DFT results

When V2Ni2PtPd (Pmm2) (-1.5% biaxial strain in the (100) plane, other dimensions held) is calculated with DFT-PBEsol, the density of states within about 0.2 eV of the Fermi level is 0.813 states/eV per atom, the energy relative to the unstrained cell is 10.39 meV/atom and the mean in-plane stress, positive in tension is -9.231 GPa. When Mn2RhAu6 (C2/m) is calculated with DFT-r2SCAN (remark: metallic, and in good metals electrons carry most of the heat), the bulk over shear modulus is 3.55, the longitudinal sound speed is 3.60 km/s, the transverse sound speed is 1.63 km/s, the mean sound speed is 1.84 km/s, the Debye temperature is 215 K and the minimum lattice thermal conductivity is 0.59 W/(m K). When Rb3BAs2 (C2/c) is calculated with r2SCAN+rVV10 shifted to the HSE06 gap, the refractive index at 589 nm (along b) is 2.09, the refractive index at 589 nm (at 51° from c) is 2.09 and the refractive index at 589 nm (at 30° from a) is 3.16. We ran DFT-r2SCAN on monoclinic Na2 O5 Si2 (P2$_{1}$/c) (at a temperature of 300 K) and found that its median speed (heat carriers along the best direction) is 2.6 km/s and its median lifetime (heat carriers along the best direction) is 4.2 ps. We ran r2SCAN + SOC on electrons in the conduction band of tetragonal As4 Cd1 Mg1 Si2 (I$\bar{4}$) and found that its Seebeck coefficient at 900 K (doping 1e+18 per cm³) is -609 μV/K, its Seebeck coefficient at 900 K (doping 1e+19 per cm³) is -415 μV/K, its Seebeck coefficient at 900 K (doping 1e+20 per cm³) is -244 μV/K and its Seebeck coefficient at 900 K (doping 1e+21 per cm³) is -115 μV/K. We ran vdW-DF2 on Mg2Pb (Fm-3m) and found that its isotropic shear modulus is 16.0 GPa, its isotropic Young's modulus is 39.9 GPa, its isotropic Poisson's ratio is 0.244, its elastic constant C11 is 42.3 GPa, its elastic constant C12 is 17.8 GPa and its elastic constant C13 is 17.8 GPa. As measured, it has a shear modulus of 28.4 GPa (Voigt average from measured stiffnesses), a Young's modulus of 68.2 GPa, a Poisson's ratio of 0.21, a C11 of 71.7 GPa and a C12 of 22.1 GPa. We ran DFT-r2SCAN on Y8P3OS4 (R-3m) and found that its colour CIELAB (L*) is 50, its colour CIELAB (a*) is 47, its colour CIELAB (b*) is 7 and its colour CIELAB (C*) is 47. We ran DFT-r2SCAN on monoclinic Se5 Y6 Zn1 (C2/m) and found that its reflectance (450 nm) is 28 %, its reflectance (550 nm) is 35 %, its reflectance (633 nm) is 39 % and its reflectance (650 nm) is 40 %. When a random mixed crystal of Ga$_{1.75}$V$_{0.25}$O$_{3}$ (R$\bar{3}$c) is calculated with r2SCAN+U, the mixing energy is 8.8 meV/atom, the interaction parameter is 0.201 eV per shared site, the density is 6.24 g/cm³ and the volume above Vegard's law is 0.2 %. When monoclinic Bi4 S5 Se1 (C2/m) is calculated with r2SCAN+rVV10 and r2SCAN, the electron Frohlich coupling is 0.792, the electron polaron binding is 19 meV, the electron polaron mass is 0.26 m_e, the hole Frohlich coupling is 1.44, the hole polaron binding is 34 meV and the hole polaron mass is 1.1 m_e. We ran r2SCAN + SOC on orthorhombic C$_{4}$H$_{4}$ClN$_{3}$ (Cmce) and found that its valence spin splitting is 0.00 meV, its valence spin splitting coefficient α is 0.00 eV Å, its conduction spin splitting is 0.00 meV and its conduction spin splitting coefficient α is 0.00 eV Å. When electrons in the conduction band of tetragonal Ag2 Ge1 Te4 Zn1 (I$\bar{4}$) is calculated with r2SCAN + SOC (remark: The undoped crystal's own electrons and holes change the coefficient by 10 μV/K or more up to 10¹⁸ per cm³ at 600 K and up to 10¹⁹ at 900 K, and the second set's often at heavier doping and lower temperature too. Those values hang on the gap, and on giving electrons and holes the same relaxation time. r2SCAN usually makes a gap too narrow. HSE06 gives these bands a gap of 0.72 eV), the Seebeck coefficient at 600 K (doping 1e+18 per cm³) is -236 μV/K, the Seebeck coefficient at 600 K (doping 1e+19 per cm³) is -284 μV/K, the Seebeck coefficient at 600 K (doping 1e+20 per cm³) is -139 μV/K and the Seebeck coefficient at 600 K (doping 1e+21 per cm³) is -56 μV/K.